First-principles data

r2SCAN+rVV10 run on As2S5 [C2/c], temp. 300 K finished: lattice thermal conductivity along [001] = 2.1 W/m·K
r²SCAN run on BaAg2O4 [I41/a], temp. 600 K finished: lattice heat conductivity = 4.7 W/m·K, isotopically pure lattice thermal conductivity = 4.7 W/m·K, lattice thermal conductivity at a grain size of 100 nm = 3.4 W/m·K, lattice thermal diffusivity = 1.8 mm²/s, isochoric volumetric heat capacity = 2.59 MJ/(m³ K), heat-capacity-weighted anharmonic linewidth (% of frequency) = 3.5
r²SCAN run on α-Cu(IO3)2, temp. 300 K finished: lattice heat conductivity = 1.6 W/m·K, isotopically pure lattice thermal conductivity = 1.6 W/m·K, lattice thermal conductivity at a grain size of 100 nm = 1.3 W/m·K, lattice thermal diffusivity = 0.72 mm²/s, isochoric volumetric heat capacity = 2.21 MJ/(m³ K), heat-capacity-weighted anharmonic linewidth (% of frequency) = 3.5
r2SCAN+U run on CrZrTaO6 [P42nm], temp. 300 K finished: lattice heat conductivity = 9.1 W/m·K, isotopically pure lattice thermal conductivity = 9.2 W/m·K, lattice thermal conductivity at a grain size of 100 nm = 5.5 W/m·K, lattice thermal diffusivity = 3.4 mm²/s, isochoric volumetric heat capacity = 2.69 MJ/(m³ K), heat-capacity-weighted anharmonic linewidth (% of frequency) = 2.0
r²SCAN run on Hf3O3N2 [Cmcm], temp. 300 K finished: lattice heat conductivity = 16 W/m·K, isotopically pure lattice thermal conductivity = 16 W/m·K, lattice thermal conductivity at a grain size of 100 nm = 7.8 W/m·K, lattice thermal diffusivity = 7.0 mm²/s, isochoric volumetric heat capacity = 2.24 MJ/(m³ K), heat-capacity-weighted anharmonic linewidth (% of frequency) = 1.4
r²SCAN run on CaGeWO6 [P-31c], temp. 600 K finished: lattice thermal conductivity (κ_l) along [100] = 3.1 W/m·K, κ_L along b = 3.1 W/m·K, lattice thermal conductivity along [001] = 1.6 W/m·K
r²SCAN run on Ba2Mg(BO3)2 [R-3m], temp. 600 K finished: lattice heat conductivity = 1.7 W/m·K, isotopically pure lattice thermal conductivity = 1.7 W/m·K, lattice thermal conductivity at a grain size of 100 nm = 1.6 W/m·K, lattice thermal diffusivity = 0.58 mm²/s, isochoric volumetric heat capacity = 2.90 MJ/(m³ K), heat-capacity-weighted anharmonic linewidth (% of frequency) = 6.1
r²SCAN run on α-rhombohedral B, temp. 300 K finished: lattice thermal conductivity (κ_l) along [100] = 89 W/m·K, κ_L along b = 89 W/m·K, lattice thermal conductivity along [001] = 170 W/m·K [observed: B (phase not stated): thermal conductivity = 28.6 W/(m K) (polycrystal, 293 K), thermal conductivity = 27 W/(m K) (crystalline)]
r²SCAN run on LiPdGaF6 [P-31c], temp. 300 K finished: lattice heat conductivity = 5.8 W/m·K, isotopically pure lattice thermal conductivity = 5.8 W/m·K, lattice thermal conductivity at a grain size of 100 nm = 4.1 W/m·K, lattice thermal diffusivity = 1.9 mm²/s, isochoric volumetric heat capacity = 3.03 MJ/(m³ K), heat-capacity-weighted anharmonic linewidth (% of frequency) = 3.1
r²SCAN run on La3FeInS7 [P63], temp. 300 K finished: lattice thermal conductivity (κ_l) along [100] = 0.71 W/m·K, κ_L along b = 0.71 W/m·K, lattice thermal conductivity along [001] = 1.1 W/m·K
r²SCAN run on RaAc2PtO5 [P4/mbm], at 600 K finished: lattice heat conductivity = 1.5 W/m·K, isotopically pure lattice thermal conductivity = 1.5 W/m·K, lattice thermal conductivity at a grain size of 100 nm = 1.4 W/m·K, lattice thermal diffusivity = 0.65 mm²/s, isochoric volumetric heat capacity = 2.31 MJ/(m³ K), heat-capacity-weighted anharmonic linewidth (% of frequency) = 6.1
r2SCAN+rVV10 run on Mg5Te4S [P3m1], at 300 K finished: lattice thermal conductivity (κ_l) along [100] = 6.8 W/m·K, κ_L along b = 6.8 W/m·K, lattice thermal conductivity along [001] = 3.7 W/m·K
r²SCAN run on Sr2In2O5 [C2/m], at 300 K finished: lattice thermal conductivity (κ_l) along [100] = 6.0 W/m·K, κ_L along b = 5.9 W/m·K, lattice thermal conductivity along [001] = 4.6 W/m·K
r²SCAN run on KLa2TaO6 [C2/m], temp. 600 K finished: lattice heat conductivity = 2.2 W/m·K, isotopically pure lattice thermal conductivity = 2.2 W/m·K, lattice thermal conductivity at a grain size of 100 nm = 1.8 W/m·K, lattice thermal diffusivity = 0.88 mm²/s, isochoric volumetric heat capacity = 2.47 MJ/(m³ K), heat-capacity-weighted anharmonic linewidth (% of frequency) = 5.2
r²SCAN run on Cs2NaAgF6 [Fm-3m], temp. 300 K finished: lattice heat conductivity = 1.4 W/m·K, isotopically pure lattice thermal conductivity = 1.4 W/m·K, lattice thermal conductivity at a grain size of 100 nm = 1.1 W/m·K, lattice thermal diffusivity = 0.66 mm²/s, isochoric volumetric heat capacity = 2.19 MJ/(m³ K), heat-capacity-weighted anharmonic linewidth (% of frequency) = 5.9
r2SCAN+rVV10 run on Rb2PdTe2 [Immm], temp. 300 K finished: lattice heat conductivity = 1.7 W/m·K, isotopically pure lattice thermal conductivity = 1.7 W/m·K, lattice thermal conductivity at a grain size of 100 nm = 1.3 W/m·K, lattice thermal diffusivity = 1.5 mm²/s, isochoric volumetric heat capacity = 1.17 MJ/(m³ K), heat-capacity-weighted anharmonic linewidth (% of frequency) = 2.7
r2SCAN+rVV10 run on In2Se3 [C2/m], temp. 300 K finished: lattice heat conductivity = 0.84 W/m·K, isotopically pure lattice thermal conductivity = 0.84 W/m·K, lattice thermal conductivity at a grain size of 100 nm = 0.72 W/m·K, lattice thermal diffusivity = 0.55 mm²/s, isochoric volumetric heat capacity = 1.54 MJ/(m³ K), heat-capacity-weighted anharmonic linewidth (% of frequency) = 6.6 [observed: In2Se3 (α): thermal conductivity = 1.05 W/(m K) (300 K)]
r²SCAN run on Rb2GeF6 [P-3m1], at 300 K finished: lattice heat conductivity = 1.2 W/m·K, isotopically pure lattice thermal conductivity = 1.2 W/m·K, lattice thermal conductivity at a grain size of 100 nm = 1.1 W/m·K, lattice thermal diffusivity = 0.52 mm²/s, isochoric volumetric heat capacity = 2.25 MJ/(m³ K), heat-capacity-weighted anharmonic linewidth (% of frequency) = 4.4
r2SCAN+U run on TiVO3 [R3c], temp. 300 K finished: lattice heat conductivity = 15 W/m·K, isotopically pure lattice thermal conductivity = 15 W/m·K, lattice thermal conductivity at a grain size of 100 nm = 9.6 W/m·K, lattice thermal diffusivity = 4.9 mm²/s, isochoric volumetric heat capacity = 3.03 MJ/(m³ K), heat-capacity-weighted anharmonic linewidth (% of frequency) = 1.3
r2SCAN+rVV10 run on CeSe2S [P21/m], temp. 300 K finished: lattice heat conductivity = 2.1 W/m·K, isotopically pure lattice thermal conductivity = 2.1 W/m·K, lattice thermal conductivity at a grain size of 100 nm = 1.6 W/m·K, lattice thermal diffusivity = 1.4 mm²/s, isochoric volumetric heat capacity = 1.50 MJ/(m³ K), heat-capacity-weighted anharmonic linewidth (% of frequency) = 2.7
r2SCAN+rVV10 run on In2TeSe [P-6m2], temp. 300 K finished: lattice heat conductivity = 5.3 W/m·K, isotopically pure lattice thermal conductivity = 5.4 W/m·K, lattice thermal conductivity at a grain size of 100 nm = 3.1 W/m·K, lattice thermal diffusivity = 4.3 mm²/s, isochoric volumetric heat capacity = 1.23 MJ/(m³ K), heat-capacity-weighted anharmonic linewidth (% of frequency) = 1.0
r2SCAN+rVV10 run on BaCaAs2 [P-6m2], temp. 600 K finished: lattice thermal conductivity (κ_l) along [100] = 2.1 W/m·K, κ_L along b = 2.1 W/m·K, lattice thermal conductivity along [001] = 2.1 W/m·K
r²SCAN run on CuMgO2 [I41/amd], at 600 K finished: lattice heat conductivity = 9.2 W/m·K, isotopically pure lattice thermal conductivity = 9.2 W/m·K, lattice thermal conductivity at a grain size of 100 nm = 5.6 W/m·K, lattice thermal diffusivity = 2.2 mm²/s, isochoric volumetric heat capacity = 4.07 MJ/(m³ K), heat-capacity-weighted anharmonic linewidth (% of frequency) = 5.9
r²SCAN run on Mg3WN3 [Cmcm], at 300 K finished: lattice heat conductivity = 11 W/m·K, isotopically pure lattice thermal conductivity = 12 W/m·K, lattice thermal conductivity at a grain size of 100 nm = 6.2 W/m·K, lattice thermal diffusivity = 4.1 mm²/s, isochoric volumetric heat capacity = 2.72 MJ/(m³ K), heat-capacity-weighted anharmonic linewidth (% of frequency) = 1.2
r²SCAN run on SnGeMoO6 [P42nm], temp. 300 K finished: lattice heat conductivity = 11 W/m·K, isotopically pure lattice thermal conductivity = 11 W/m·K, lattice thermal conductivity at a grain size of 100 nm = 7.5 W/m·K, lattice thermal diffusivity = 3.9 mm²/s, isochoric volumetric heat capacity = 2.80 MJ/(m³ K), heat-capacity-weighted anharmonic linewidth (% of frequency) = 1.8
r²SCAN run on AlCmO3 [R-3c], at 300 K finished: lattice thermal conductivity (κ_l) along [100] = 6.0 W/m·K, κ_L along b = 6.0 W/m·K, lattice thermal conductivity along [001] = 8.7 W/m·K
r2SCAN+rVV10 run on Hf3Te2 [I4/mmm], temp. 600 K (remark: metallic, and in good metals electrons carry most of the heat; by r2SCAN, their part is 12 W/(m K) at 300 K; the lattice part leaves out scattering by electrons, so may be too high) finished: lattice thermal conductivity (κ_l) along [100] = 5.6 W/m·K, κ_L along b = 5.6 W/m·K, lattice thermal conductivity along [001] = 0.66 W/m·K
r2SCAN+U run on Ca5FeO6 [C2/m], at 600 K finished: lattice thermal conductivity (κ_l) along [100] = 3.3 W/m·K, κ_L along b = 3.0 W/m·K, lattice thermal conductivity along [001] = 3.4 W/m·K
r²SCAN run on Ag3Sn2Si3P6 [I-43m], temp. 600 K finished: lattice heat conductivity = 0.63 W/m·K, isotopically pure lattice thermal conductivity = 0.69 W/m·K, lattice thermal conductivity at a grain size of 100 nm = 0.59 W/m·K, lattice thermal diffusivity = 0.32 mm²/s, isochoric volumetric heat capacity = 1.98 MJ/(m³ K), heat-capacity-weighted anharmonic linewidth (% of frequency) = 5.6
r²SCAN run on YbCl2 [Pbca], at 300 K finished: lattice thermal conductivity (κ_l) along [100] = 1.6 W/m·K, κ_L along b = 1.1 W/m·K, lattice thermal conductivity along [001] = 1.5 W/m·K
r2SCAN+U run on MnSc2CrO6 [P21/c], temp. 300 K finished: lattice heat conductivity = 7.6 W/m·K, isotopically pure lattice thermal conductivity = 7.6 W/m·K, lattice thermal conductivity at a grain size of 100 nm = 5.2 W/m·K, lattice thermal diffusivity = 2.5 mm²/s, isochoric volumetric heat capacity = 3.00 MJ/(m³ K), heat-capacity-weighted anharmonic linewidth (% of frequency) = 1.8
r2SCAN+rVV10 run on Sr3Si2As4 [C2/c], temp. 600 K finished: lattice heat conductivity = 1.9 W/m·K, isotopically pure lattice thermal conductivity = 1.9 W/m·K, lattice thermal conductivity at a grain size of 100 nm = 1.5 W/m·K, lattice thermal diffusivity = 1.2 mm²/s, isochoric volumetric heat capacity = 1.52 MJ/(m³ K), heat-capacity-weighted anharmonic linewidth (% of frequency) = 2.4